MACE-MPA-0 (machine-learned potential) run on Ga3InNP2As (Pmm2, orthorhombic) finished: unit cell volume = 160.5 Å³, number of formula units Z = 1, volume per atom = 20.06 Å³
r2SCAN run on PtLaAs (Cmcm, orthorhombic) finished: unit cell volume (Z = 4) = 270.8 Å³, volume per atom = 22.57 Å³
rev-vdW-DF2 run on CuBr-IV (P4/nmm, tetragonal) finished: volume of the unit cell (Z = 2) = 86.92 Å³
r2SCAN+SOC run on ReGe (P213) finished: unit cell volume = 117.7 Å³, number of formula units Z = 4
r2SCAN run on Co2Fe3 (R-3m, rhombohedral) finished: volume of the unit cell (hexagonal axes, Z = 3) = 171.9 Å³
r2SCAN+rVV10 run on CuY6Br10 (P-1, triclinic) finished: cell volume = 508.3 Å³, number of atoms in the cell = 17
LDA run on InAsS4 (I-4, tetragonal) finished: unit-cell volume (Z = 2) = 281.2 Å³
PBEsol run on SrBiAsO6 (P312) finished: unit-cell volume = 127.8 Å³, number of formula units Z = 1, volume per atom = 14.20 Å³